{"compound": "Mg2 S3 Se1 Zn2", "space_group": "#160", "method": "hybrid DFT (HSE06)", "cell volume V (hexagonal axes) [Å³]": 529.7, "number of formula units Z": 3}
{"compound": "Mo2CuAl", "space_group": "P4/mmm", "method": "DFT (r2SCAN)", "cell volume V (Z = 1) [Å³]": 57.52}